Computed values

formula, space group, method, remark, result
Li5 Lu1 S4, "P-42m, no. 111", r²SCAN, -, total spin moment 0.00 μB/formula unit
Cs2Co2O5, R-3m, HSE06, -, total magnetic moment 0.00 μB per formula unit
Mg1 O2 Zn1, "P4/mmm, no. 123", r²SCAN, -, magnetic moment 0.00 μB/formula unit
GaCrAsO6, P42nm, r2SCAN+U, -, net magnetic moment 2.00 μB/formula unit
Al1 Na2 Ni1 O4, "P2/m, no. 10", PBEsol, not the ground state, total spin moment 0.00 μB per formula unit
Cu2 Ga2 S1 Te3, "Cm, no. 8", r2SCAN+rVV10, -, total magnetic moment 0.00 μB/formula unit
KNaCaSnO4, I-4, HSE06, -, total magnetic moment 0.00 μB/formula unit
Mg4MnSTe4, I-4, HSE06, other calculations of this phase find no net moment, total magnetic moment 5.0 μB/formula unit
Br6 Cs1 Li1 Pu1, "P-31c, no. 163", r2SCAN+U, -, magnetic moment per formula unit 4.00 μB
Gd2 Mo2 O7, "I4_1/a, no. 88", r2SCAN+U, -, total magnetic moment 18.00 μB per formula unit
Ca1 Cr1 O4, "I4_1/amd, no. 141", r2SCAN+rVV10, -, total spin moment per formula unit 0.00 μB
rock-salt LaSe, Fm-3m, PBE, -, magnetic moment per formula unit 0.00 μB
Cs1 Pb1 Tl1, "Cm, no. 8", r²SCAN, -, net magnetic moment 0.00 μB/formula unit
Nb1 S4 Te1, "P2_1/c, no. 14", vdW-DF3-opt2, -, net moment 0.00 μB/formula unit
Co1 K2 S3, "C2/m, no. 12", r²SCAN, -, net moment per formula unit 0.00 μB
NaCa3GaSb2Te2, P21/c, r²SCAN, -, total spin moment per formula unit 0.00 μB